At the LDA level, Pb5SSeTe3 [R3m] shows a bulk modulus of 53 GPa.

According to r2SCAN+U, CuMnTeO6 [C2] has a bulk modulus of 130 GPa.